Computed values

Calculations on amorphous Hf62La25Zr13 oxynitride with 31% N with r2SCAN+rVV10 (remark: a learned potential made the glass) yield a density of 8.18 g/cm³.
Calculations on Na3Zn in Fm-3m, No. 225 with GGA-PBEsol yield a density of 2.055 g/cm³, a mean distance to the nearest neighbour of 3.279 Å, a lattice constant a of 7.573 Å and a mean distance from the Na site to its 8 nearest neighbours of 3.279 Å.
With r2SCAN+U, we obtain for Mg2FeGaMo2O8 in Imm2, No. 44 a density of 5.29 g/cm³ and an energy above competing phases of -2 meV/atom.
With r²SCAN, we obtain for non-crystalline Ti69Y19Zr12 (remark: a learned potential made the glass) a density of 4.849 g/cm³, a mean coordination of 11.9, a mean bond length of 3.061 Å and a formation energy of 0.188 eV/atom.